First-principles data

Calculations on Sr2GaNbO6 in No. 12 with r²SCAN yield a lattice vibrational free energy at 50 K of 59 meV/atom, a lattice vibrational free energy at 100 K of 58 meV/atom, a lattice vibrational free energy at 200 K of 47 meV/atom, a lattice vibrational free energy at 298 K of 28 meV/atom, a lattice vibrational free energy at 600 K of -67 meV/atom and a lattice vibrational free energy at 1000 K of -249 meV/atom.

Calculations on YSi3N5 in No. 19 (for T = 600 K) with r²SCAN yield a phononic part of the thermal conductivity of 2.8 W m-1 K-1, a monoisotopic lattice thermal conductivity of 2.8 W m-1 K-1, a lattice thermal conductivity κL for 100 nm grains of 2.4 W m-1 K-1, a lattice thermal diffusivity αL of 0.89 mm²/s, a CV of 3.09 MJ/(m³ K) and a heat-capacity-weighted mean anharmonic linewidth relative to frequency (%) of 2.5.

With SG4, we obtain for Ti3SnC in Pm-3m a ΔHf of -0.69 eV atom⁻¹.

With r2SCAN+rVV10, we obtain for RbSnAs in No. 186 an energy above the convex hull of 0.0 meV/atom, a cohesion energy of 2.94 eV atom⁻¹, a theoretical density of 4.68 g/cm3 and a formation energy per atom including spin-orbit coupling of -0.489 eV atom⁻¹.

With r2SCAN+SOC, we obtain for hole carriers in Sr3Ca2Si2N6 in No. 15 a thermopower S with 1e+18 carriers/cm³ at 900 K of 717 μV/K, a thermopower S with 1e+19 carriers/cm³ at 900 K of 519 μV/K, a thermopower S with 1e+20 carriers/cm³ at 900 K of 323 μV/K and a thermopower S with 1e+21 carriers/cm³ at 900 K of 142 μV/K.

With r²SCAN, we obtain for InTiSe2 in No. 187 a titanium site moment of 0.44 μB and a selenium site moment of -0.03 μB.

With EAM (force field), we obtain for Co7Ni5 in No. 25 an atomic volume of 11.1 A^3/atom.

With GW (G0W0 from r2SCAN), we obtain for sulvanite-type copper tantalum sulfide in No. 215 a quasiparticle renormalization factor Z at the VBM of 0.72 and a quasiparticle weight at the conduction band minimum of 0.76.